Calculated properties

r2SCAN gives Ca2 Cu3 Ga1 [R3̄m, No. 166] a calculated energy band gap of 0.00 eV.